Q: What does DFT-r2SCAN give for a Li<sub>Cu</sub> center (site 2 of 3) in tetragonal Cu3 Ni1 Pd4 (space group P4/mmm) (1 out of 12)?
A: The unit-cell parameter a is 4.140 Å, the unit cell dimension c is 6.134 Å, the avg. dopant–NN distance (8 neighbors) is 2.559 Å and the volumetric strain based on volume per atom is -0.179 %.

Q: What does DFT-r2SCAN give for orthorhombic Ga5 Ir3 La2 (space group Ibam)?
A: The real permittivity ε′ at 633 nm is 3.6 and the imaginary relative permittivity (2nk) at 633 nm is 16.

Task: estimate the r2SCAN with HSE06 band edges result for interstitial Sb in CuNiSbS3 (space group P212121) (in the growth that favours it most) (remark: further charges may be stable).
Answer: charge-state +3 formation energy (E<sub>F</sub> at the VB maximum) 1.42 eV

Q: What does DFT-r2SCAN give for the (Be<sub>C</sub>–As<sub>C</sub>) defect complex in cubic carbon (space group Fd-3m)?
A: The ε(0/1+) − E<sub>v</sub> is 1.10 eV and the acceptor ionization energy (1-/0) is 1.67 eV.

Task: estimate the DFT-HSE06 result for a C<sub>As</sub> center in rhombohedral As1 Ga1 S1 Zn1 (space group R3m).
Answer: acceptor ionization energy (1-/0) 0.04 eV and E<sub>c</sub> − ε(1-/0) 1.87 eV

Task: estimate the r2SCAN+rVV10 with HSE06 band edges result for the silicon carbide (110) (F-43m)/monoclinic zinc metasilicate (110) heterointerface.
Answer: valence band lineup (SiC measured from ZnSiO<sub>3</sub>) 1.98 eV and conduction band lineup (SiC measured from ZnSiO<sub>3</sub>) -1.34 eV

Task: estimate the DFT-HSE06 result for C6H5O3N (space group P21/m).
Answer: theoretical lowest direct bandgap 3.87 eV and bandgap calculated with spin–orbit coupling (SOC) 3.66 eV

Task: estimate the r2SCAN+rVV10 result for Sr3AlAs3 (space group Cmce).
Answer: bulk elastic modulus 48 GPa